DFT-r2SCAN gives Bi2NiCoO6 (P21/c) a Fermi-level density of states g(EF) in the presence of SOC of 0.39 per eV per atom.

r²SCAN+rVV10 predicts that RbLi2Au2Sb2 (R-3m) has a Fermi-level density of states g(EF) in the presence of SOC of 0.16 per eV per atom.

DFT-r2SCAN gives ErPt4In (F-43m) a Fermi-level density of states g(EF) in the presence of SOC of 0.55 per eV per atom.

DFT-r2SCAN gives Ca2MgPt2 (C2/c) a Fermi-level density of states g(EF) in the presence of SOC of 0.36 per eV per atom and an E_coh (SOC) of 4.13 eV per atom.

DFT-r2SCAN predicts that RuIrGaSi (F-43m) has a Fermi-level density of states g(EF) in the presence of SOC of 0.14 per eV per atom.

r²SCAN+rVV10 gives HgMnSe2 (R-3m) a Fermi-level density of states g(EF) in the presence of SOC of 0.17 per eV per atom.

DFT-r2SCAN gives La2Pt3GaSi4 (P-4m2) a Fermi-level density of states g(EF) in the presence of SOC of 0.30 per eV per atom.

r²SCAN+rVV10 gives La4NiBi2 (I4/mmm) a Fermi-level density of states g(EF) in the presence of SOC of 0.83 per eV per atom.

DFT-r2SCAN predicts that Ca4Ga2Sn5 (P2/m) has a Fermi-level density of states g(EF) in the presence of SOC of 0.27 per eV per atom.

DFT-r2SCAN gives La4Ir3 (C2/m) a Fermi-level density of states g(EF) in the presence of SOC of 0.62 per eV per atom and an E_coh (SOC) of 5.64 eV per atom.

DFT-r2SCAN gives TaW3Mo4 (Pmmm) a Fermi-level density of states g(EF) in the presence of SOC of 0.41 per eV per atom.

r²SCAN+rVV10 predicts that HfVS4 (C2/m) has a Fermi-level density of states g(EF) in the presence of SOC of 0.26 per eV per atom and an E_coh (SOC) of 5.26 eV per atom.

DFT-r2SCAN predicts that Ag7Te3S (Cm) has a Fermi-level density of states g(EF) in the presence of SOC of 0.36 per eV per atom.

DFT-r2SCAN predicts that YPt7Sn2Ge2 (I4/mmm) has a Fermi-level density of states g(EF) in the presence of SOC of 0.31 per eV per atom.

DFT-r2SCAN predicts that Sr2MgIr2 (Immm) has a Fermi-level density of states g(EF) in the presence of SOC of 0.59 per eV per atom.

DFT-r2SCAN gives Pd6GaSb (P4/mmm) a Fermi-level density of states g(EF) in the presence of SOC of 0.27 per eV per atom.

DFT-r2SCAN predicts that Fe2PdPt8 (C2/m) has a Fermi-level density of states g(EF) in the presence of SOC of 0.74 per eV per atom.

DFT-r2SCAN gives Sc4AuIn3 (P4/mmm) a Fermi-level density of states g(EF) in the presence of SOC of 0.67 per eV per atom.

DFT-r2SCAN predicts that Co2Ta9S6 (P-62m) has a Fermi-level density of states g(EF) in the presence of SOC of 0.38 per eV per atom and an E_coh (SOC) of 6.39 eV per atom.

DFT-r2SCAN gives Ni3Pt4Si (I4/mmm) a Fermi-level density of states g(EF) in the presence of SOC of 0.97 per eV per atom and an E_coh (SOC) of 5.14 eV per atom.

DFT-r2SCAN predicts that BaPtGe2 (Cmcm) has a Fermi-level density of states g(EF) in the presence of SOC of 0.49 per eV per atom.

DFT-r2SCAN predicts that Hf2Pd3In (Cmmm) has a Fermi-level density of states g(EF) in the presence of SOC of 0.43 per eV per atom.

r²SCAN+rVV10 gives La4SbP2O (Cmcm) a Fermi-level density of states g(EF) in the presence of SOC of 0.42 per eV per atom.

r²SCAN+rVV10 predicts that PtInTe4 (C2/m) has a Fermi-level density of states g(EF) in the presence of SOC of 0.36 per eV per atom.